With vdW-DF2, we obtain for Zr_{Zn} in ZnTe [#181] (1 in 12) (remark: doubtful: the moment doesn't fit the electron count, so bands are partly filled on this k-mesh) a net magnetic moment of the simulation cell (spin only) of 1.21 Bohr magnetons and a largest on-site spin moment of 0.610 Bohr magnetons.
Calculations on As_{S} (next to 3 Cd and 1 Mg) in Mg2Cd3HgS6 [#8] (1 in 18) with DFT (r2SCAN) yield a net magnetic moment of the simulation cell (spin only) of 1 Bohr magnetons and a largest on-site spin moment of 0.337 Bohr magnetons.
Calculations on neutral Fe_{Al} in Y2Fe3Al [#166] (24-atom cell) with DFT-PBEsol (remark: doubtful) yield a net magnetic moment of the simulation cell (spin only) of 17.47 Bohr magnetons.
Calculations on Nb substituting for Ti in K2TiAs2 [Ibam] (1 in 6) with DFT (r2SCAN) yield a net magnetic moment of the simulation cell (spin only) of 0.998 Bohr magnetons and a largest on-site spin moment of 0.371 Bohr magnetons.
Calculations on Zr substituting for V in V2SiO5 [I41/amd] (1 in 8) with DFT (r2SCAN) yield a net magnetic moment of the simulation cell (spin only) of 15 Bohr magnetons and a largest on-site spin moment of 1.819 Bohr magnetons.
With DFT (r2SCAN), we obtain for Ag_{K} in Fr2KFeF6 [#225] (1 in 4) a net magnetic moment of the simulation cell (spin only) of 20 Bohr magnetons and a largest on-site spin moment of 4.262 Bohr magnetons.
With hybrid DFT (HSE06), we obtain for Br_{Se} (next to 1 La, 3 Na and 2 Y) in Na2LaYSe4 [#10] (1 in 16) (remark: doubtful) a net magnetic moment of the simulation cell (spin only) of 0.000 Bohr magnetons and a largest on-site spin moment of 0.000 Bohr magnetons.
With DFT (r2SCAN), we obtain for Ca_{Ti} (3-fold site) in 413 MAX phase Ti4AlN3 (3.12% Ca) (remark: doubtful: the moment doesn't fit the electron count, so bands are partly filled on this k-mesh) a net magnetic moment of the simulation cell (spin only) of 0.632 Bohr magnetons and a largest on-site spin moment of 0.046 Bohr magnetons.
Calculations on In substituting for Ta in Ta2O5 [Pmmn] (25% In) with WC (remark: doubtful: the moment doesn't fit the electron count, so bands are partly filled on this k-mesh) yield a net magnetic moment of the simulation cell (spin only) of 1.437 Bohr magnetons and a largest on-site spin moment of 0.461 Bohr magnetons.